1. LaPdZn in Pnma: r²SCAN unit cell volume (Z = 4) 258.2 Å³, volume per atom 21.52 Å³
2. NbV4Co5 in P4/mmm: PET-OMat-S (machine-learned potential) unit cell volume 122.3 Å³, number of atoms in the cell 10